Computed values

We ran r2SCAN+rVV10 on CI2Sc2 (space group No. 166) and found that its density ρ is 5.10 g/cm3, its E_compound − E_competing phases is 24 meV atom⁻¹ and its cohesive energy of the solid is 4.91 eV atom⁻¹.
When AlLaNi4 (space group No. 65) is calculated with DFT (r2SCAN), the density ρ is 7.58 g/cm3, the E_compound − E_competing phases is -17 meV atom⁻¹, the cohesive energy of the solid is 4.76 eV atom⁻¹ and the density of states at the Fermi level is 0.37 per eV per atom.
When HoOF (space group P63mc) is calculated with r2SCAN+rVV10, the density ρ is 8.88 g/cm3. In experiments on HoOF (phase not stated), the density is 8.4 g/cm³.
When Mg7Pd3 (space group No. 127) is calculated with DFT (r2SCAN), the density ρ is 4.25 g/cm3, the cohesive energy of the solid is 2.84 eV atom⁻¹ and the density of states at the Fermi level is 0.373 per eV per atom.